{"formula": "RbSe2Sm", "sg": "R-3m", "case": "holes", "xc": "DFT-HSE06", "Seebeck coefficient at 600 K (doping 1e+18 per cm³) [μV/K]": 629, "Seebeck coefficient at 600 K (doping 1e+19 per cm³) [μV/K]": 432, "Seebeck coefficient at 600 K (doping 1e+20 per cm³) [μV/K]": 239, "Seebeck coefficient at 600 K (doping 1e+21 per cm³) [μV/K]": 85}
{"formula": "KTP-type KO5PSn", "case": "tin-site aluminum, site 4a at 0.25 0.75 0.8", "xc": "r2SCAN with HSE06 band edges", "unpaired electrons (charge +1)": 0.00, "unpaired electrons (charge 0)": 1, "unpaired electrons (charge -1)": 0.00}
{"formula": "GeMg2O6Si", "sg": "Cc", "xc": "DFT-r2SCAN", "volume [Å³ per atom]": 10.5}
{"formula": "beta-BaO6P2", "xc": "DFT-r2SCAN", "strongest Raman line [cm-1]": 1157, "strongest Raman line percent of area": 23, "strongest Raman line efficiency [×10⁻⁹ per cm per sr]": 48, "total Raman efficiency [×10⁻⁹ per cm per sr]": 200, "mean electronic permittivity": 2.66}
{"formula": "BiSe2", "sg": "C2/m", "xc": "r2SCAN+rVV10", "electrons per atom (filled shells, Bi 6s)": 1.9, "band centre from the valence band top (filled shells, Bi 6s) [eV]": -10.56, "electrons per atom (filled shells, Bi 6p)": 2.3, "electrons per atom (filled shells, Se 4p)": 4.4, "band centre from the valence band top (filled shells, Se 4p) [eV]": -2.70}
{"formula": "Cs(NH3)NH2", "sg": "Pnma", "case": "O on N's site, site 4c at 0.49 0.25 0.74", "xc": "DD-RSH-CAM", "transition level above valence band (+1/-1) [eV]": 4.79, "transition level below conduction band (+1/-1) [eV]": 1.20}
{"formula": "Mo3O14P2Sr", "sg": "P21/m", "xc": "r2SCAN+U", "gap slope with pressure [meV/GPa]": -28.2, "calculated gap slope with log volume [eV]": 1.97, "calculated least direct gap slope with log volume [eV]": 2.00, "log moment slope with log volume": 0.22, "hydrostatic bulk modulus [GPa]": 69.8}
{"formula": "Mg2GeS4", "sg": "I-42m", "case": "at 600 K", "xc": "DFT-r2SCAN", "lattice thermal conductivity within one 100 nm grain (a) [W/(m K)]": 2.2, "lattice thermal conductivity within one 100 nm grain (b) [W/(m K)]": 2.2, "lattice thermal conductivity within one 100 nm grain (c) [W/(m K)]": 2.8}
{"formula": "amorphous silicon niobium lanthanum oxide (Si0.68Nb0.27La0.05O2.11)", "xc": "r2SCAN+rVV10", "remark": "a learned potential made the glass", "density [g/cm³]": 2.887, "Young's modulus [GPa]": 49.768, "mean coordination of the cations": 4.354, "mean bond length [Å]": 1.772, "formation energy [eV/atom]": -2.950}
{"formula": "Ca5O6Zn", "sg": "C2/m", "case": "zinc-site aluminum, in the growth that favours it most", "xc": "r2SCAN with HSE06 band edges", "formation energy with Fermi level in mid gap [eV]": 0.44}
{"formula": "Cu3MnPd3", "sg": "P63/m", "xc": "DFT-r2SCAN", "magnetisation [T]": 0.57, "spin polarisation at Fermi level [%]": -17}
{"formula": "Li2Ni(CO3)2·4H2O", "sg": "P21/c", "xc": "r2SCAN+U+rVV10", "net magnetic moment [μB per atom]": 0.09}
{"formula": "Ge3SeTe2", "sg": "P-3m1", "case": "vacancy on the tellurium sublattice", "xc": "DD-RSH-CAM", "remark": "further charges may be stable", "transition level above valence band (+2/0) [eV]": 0.08, "transition level below conduction band (+2/0) [eV]": 0.16}
{"formula": "VMo3", "sg": "Fm-3m", "case": "on the lattice of NbMo3", "xc": "DFT-HSE06", "density of states within about 0.2 eV of the Fermi level [states/eV per atom]": 0.407, "mean Fermi velocity [10⁵ m/s]": 7.677}
{"formula": "Al6CoCuPt", "sg": "P4mm", "xc": "DFT-PBEsol", "volume [Å³ per atom]": 15.9}
{"formula": "B2C3Y (0 4 1)", "sg": "Cmmm", "xc": "DFT-r2SCAN", "surface energy [J/m²]": 1.84}
{"formula": "Mg3ZnSe2S2", "sg": "Cmm2", "case": "1 + 1 superlattice", "xc": "DFT-HSE06", "volume [Å³ per atom]": 23.6}
{"formula": "Al5CoMn", "sg": "Cmcm", "xc": "DFT-r2SCAN", "bulk modulus [GPa]": 116}
{"formula": "NiSc2Si", "sg": "P21/m", "xc": "DFT-r2SCAN", "remark": "the crystal is unstable", "energy given off on taking up H2 [eV per molecule]": 2.64}
{"formula": "C16H14BrNO2", "sg": "P21", "xc": "r2SCAN+rVV10", "electron mass (along b) [m_e]": 2.0, "electron mass (along a) [m_e]": 12}
{"formula": "In2Al2N3As", "sg": "C2", "case": "on the lattice of In2Al2N3P", "xc": "DFT-PBEsol", "remark": "doubtful: the gap is so narrow that the bands may be crossed or inverted", "calculated band gap [eV]": 0.07}
{"formula": "ZrWGe", "sg": "Pnma", "xc": "DFT-r2SCAN", "plasma frequency [eV]": 3.21, "rms Fermi velocity [×10⁵ m/s]": 4.38, "resistivity times mean free path [×10⁻¹⁶ Ω m²]": 22.1, "lowest plasma frequency [eV]": 2.71, "highest plasma frequency [eV]": 3.67, "resistivity times mean free path along best axis [×10⁻¹⁶ Ω m²]": 17.0}
{"formula": "La3Mg3Pt2Cu", "sg": "P-62m", "xc": "DFT-r2SCAN", "remark": "metallic, and in good metals electrons carry most of the heat", "electronic thermal conductivity by Wiedemann Franz at 300 K [W/(m K)]": 16, "bulk over shear modulus": 2.59, "longitudinal sound speed [km/s]": 3.73, "transverse sound speed [km/s]": 1.88, "mean sound speed [km/s]": 2.11, "Debye temperature [K]": 219, "minimum lattice thermal conductivity [W/(m K)]": 0.51}
{"formula": "Ca2Hf2Ni11Pd", "sg": "I4/mmm", "xc": "DFT (LDA)", "remark": "doubtful: it includes the strain energy of another functional's geometry", "formation energy [eV per atom]": -0.18}